{"compound": "Cu₂CrTi₃(PO₄)₆", "space_group": "P1", "method": "r2SCAN+U", "energy above hull (E_hull) [meV per atom]": 14, "density of states at the Fermi level [per eV per atom]": 0.30, "γ_bare [mJ/(mol K²)]": 25.2, "crystallographic density Dx [g/cc]": 3.39}
{"compound": "SbTe₂Se₆", "space_group": "C2/m", "method": "r2SCAN+rVV10", "energy above hull (E_hull) [meV per atom]": 35, "cohesive energy per atom [eV per atom]": 2.72, "density of states at the Fermi level [per eV per atom]": 0.29, "γ_bare [mJ/(mol K²)]": 6.21, "crystallographic density Dx [g/cc]": 5.74, "heat of formation with spin-orbit effects included [eV per atom]": -0.045}